First-principles data

SnCdAgCuSe4 (space group I-4) was studied in r²SCAN, where its unit cell volume (16 atoms) equals 419.2 Å³ and its volume per atom equals 26.20 Å³.

CaBa3Te4 (space group Cmmm) was studied in HSE06, where its cell volume equals 654.1 Å³ and its number of formula units Z equals 2.

Within r2SCAN+rVV10, ZnAgPd2 (space group Fm-3m) is found to have a volume of the conventional unit cell of 238.7 Å³ and a number of formula units Z of 4.

Sn2Pb4Se4TeS (space group Amm2) was studied in PBEsol, where its unit cell volume equals 679.7 Å³ and its number of formula units Z equals 2.

Within PET-OMat-S (machine-learned potential), NbTi2Hf2N5 (space group R-3m) is found to have a cell volume (hexagonal axes) of 323.3 Å³ and a number of atoms in the cell of 30.

4H-Ge was studied in AM05, where its unit cell volume equals 185.8 Å³ and its number of atoms in the cell equals 8.

Within r²SCAN, LaRh2SnGe (space group P4/nmm) is found to have a unit cell volume of 200.0 Å³ and a number of atoms in the cell of 10.

Sn2Cu2Ir3Hf3Sc2Sb3 (space group R3m) was studied in r²SCAN, where its unit cell volume (hexagonal axes, Z = 3) equals 921.6 Å³.